Calculated properties

r²SCAN gives Pt₅PbSi [P4/mmm, No. 123] a resistivity rise at 300 K of 0.35 % per K, a resistivity at 77 K of 4.8 μΩ cm, a resistivity of 8nm wire along best of three axes at 300 K of 37 μΩ cm, a current weighted mean free path at 300 K of 18 nm, a Drude lifetime at 300 K of 26 fs and an electronic thermal conductivity by Wiedemann Franz at 300 K of 32 W/(m K).
r²SCAN gives BaPdAs [P-6m2, No. 187] a resistivity rise at 300 K of 0.35 % per K, a resistivity at 77 K of 6.4 μΩ cm, a resistivity of 8nm wire along best of three axes at 300 K of 32 μΩ cm, a current weighted mean free path at 300 K of 5.8 nm, a Drude lifetime at 300 K of 8.4 fs and an electronic thermal conductivity by Wiedemann Franz at 300 K of 23 W/(m K).
r²SCAN predicts that VWMo2 [Fm-3m] has a resistivity rise at 300 K of 0.39 % per K, a resistivity at 77 K of 0.42 μΩ cm, a resistivity of 8nm wire along best of three axes at 300 K of 15 μΩ cm, a current weighted mean free path at 300 K of 19 nm, a Drude lifetime at 300 K of 20 fs and an electronic thermal conductivity by Wiedemann Franz at 300 K of 170 W/(m K).
PBEsol with spin–orbit coupling predicts that ThRu [Cmcm, No. 63] has a resistivity rise at 300 K of 0.35 % per K, a resistivity at 77 K of 6.6 μΩ cm, a resistivity of 8nm wire along best of three axes at 300 K of 39 μΩ cm, a current weighted mean free path at 300 K of 5.4 nm, a Drude lifetime at 300 K of 11 fs and an electronic thermal conductivity by Wiedemann Franz at 300 K of 22 W/(m K).